DFT results

At the PBE+D4 level, Cu2SbBr in P3m1, trigonal shows a conventional cell volume (12 atoms) of 280.6 Å³.